| crystal | space group | theory | result |
|---|---|---|---|
| SrMg3SiN4 | I41/a, #88 | revPBE+D3 | cell volume V (Z = 16) 1765 Å³; volume per atom 12.26 Å³ |
| Hf3Ru2 | I4/mmm | r2SCAN | cell volume 177.5 Å³; number of atoms in the cell 10 |
| Ba3GaTiN4 | P-1 | r2SCAN | unit cell volume (Z = 4) 671.4 Å³ |
| gamma-Sn3N4 | - | r2SCAN | unit cell volume (56 atoms) 738.1 Å³ |